Computed values

[r2SCAN meta-GGA] MnAl2Si (space group P63/mmc) (remark: The state that began with all its spins parallel has lost its moments, and lies 12 meV per spin above this order in r2SCAN, which is far less than parallel spins do in the model. So its spins don't follow the model, and none of these values can be relied on): spin-wave bandwidth = 300 meV, smallest spin wave velocity = 37 km/s
[r2SCAN meta-GGA] cubic ordered Zr0.5Ti0.5Ta (space group F-43m, cubic): spin-wave bandwidth = 281 meV
[r2SCAN meta-GGA] Ag2NiMn2S6 (space group C2/m): spin-wave bandwidth = 145 meV
[r²SCAN+U] orthorhombic Ca2VO4 (space group Pbam, orthorhombic): spin-wave bandwidth = 58 meV